First-principles data

Within DFT-r2SCAN, La8Al2W14O51 (space group P-3) is found to have a cell volume (Z = 1) of 978.0 Å³.

Within DFT-r2SCAN, Ta4CuS8 (space group #216) is found to have a unit cell volume (52 atoms) of 974.5 Å³.

MnGe13Si17P (space group #6) was studied in DFT-r2SCAN, where its volume of the unit cell equals 675.8 Å³ and its number of atoms in the cell equals 32.

Within DFT-r2SCAN, AlAu5Sr (space group #119) is found to have a unit cell volume of 274.4 Å³, a number of atoms in the cell of 14 and a volume per atom of 19.60 Å³.